Calculated properties

* NdFeO3 in Pnma: r2SCAN+U (remark: 4f moments left out) net magnetic moment 0.00 μB per formula unit